First-principles data

According to DFT-r2SCAN, C1 Lu1 Sc1 (R3, #146) has a conventional cell volume (hexagonal axes) of 1179 Å³, a number of formula units Z of 21 and a volume per atom of 18.71 Å³.
At the DFT-r2SCAN level, Cd3 Sn1 Te4 (I4/mmm, #139) shows a unit cell volume of 927.3 Å³ and a number of formula units Z of 4.
At the DFT-r2SCAN level, Zr15RuO32 (P1) shows a cell volume V (48 atoms) of 538.1 Å³ and a volume per atom of 11.21 Å³.
According to PET-OMat-S (machine-learned potential), V2O3 (R-3) (remark: doubtful: it relaxed to a cell whose proportions differ from the given one's by over 8%) has a conventional cell volume (hexagonal axes) of 341.0 Å³ and a number of formula units Z of 6.
According to WC, Ag3 Co1 (Imm2, #44) has a cell volume V (8 atoms) of 123.9 Å³.
At the PET-OMat-S (machine-learned potential) level, wurtzite indium(III) nitride (P6₃mc, #186) shows a cell volume V of 64.35 Å³ and a number of formula units Z of 2.
At the r2SCANh level, Li7Ge2O6F3 (Cmc21) shows a unit cell volume (72 atoms) of 589.7 Å³.
According to DFT-PBE, BaSrO2 (R-3m) has a volume of the conventional unit cell (hexagonal axes, 12 atoms) of 237.8 Å³.